Formula; Symmetry; Method; Transverse speed of sound in a polycrystal [km/s]; Elastic Debye temperature [K]
Al3GaNPAs2; Cm; PBEsol; 3.600; 451.6